Computed values

rMS-RPBEl run on Hf2IrRh [#225] finished: conventional cell volume (16 atoms) = 274.2 Å³